First-principles data

According to DFT-PBE, MoF₅ [C2/m, No. 12] (remark: it relaxed far from the starting structure) has a cell volume V of 954.7 Å³ and a number of atoms in the cell of 48. At the PET-OMat-S (machine-learned potential) level, Co4In3Ni3 [P3m1] shows a cell volume V (10 atoms) of 148.5 Å³ and a volume per atom of 14.85 Å³. At the PET-OMat-S (machine-learned potential) level, FeCoNi₂ [Imm2, No. 44] shows a cell volume V (8 atoms) of 88.06 Å³. At the DFT (r2SCAN) level, LiRh2Al [Fm-3m] shows a cell volume V (16 atoms) of 202.3 Å³. According to rVV10, Bi₂S₂Te [C2/m, No. 12] has a cell volume V (10 atoms) of 297.7 Å³. According to r2SCAN+rVV10, β-CsBiS2 [P21/c] has a cell volume V (16 atoms) of 531.8 Å³ and a volume per atom of 33.24 Å³. At the DFT (r2SCAN) level, Fe₃PtP₄ [Pm, No. 6] shows a cell volume V of 97.36 Å³ and a number of atoms in the cell of 8. According to r2SCAN+rVV10, MgH₂F₄ [Pmn2₁, No. 31] has a cell volume V of 128.8 Å³ and a number of atoms in the cell of 14. According to r2SCAN+rVV10, Ag₂ScSbO₅ [Imm2, No. 44] has a cell volume V of 1433 Å³, a number of formula units Z of 12 and a volume per atom of 13.27 Å³. According to DFT (r2SCAN), TaMoCoRh [Pmmm, No. 47] has a cell volume V (Z = 1) of 56.72 Å³ and a volume per atom of 14.18 Å³. According to DFT (r2SCAN), vacancy-ordered double perovskite Rb₂SnBr₆ has a cell volume V of 1249 Å³ and a number of atoms in the cell of 36. At the PET-OMat-S (machine-learned potential) level, Ga₅AlP₄As₂ [P3m1, No. 156] shows a cell volume V of 266.1 Å³ and a number of atoms in the cell of 12.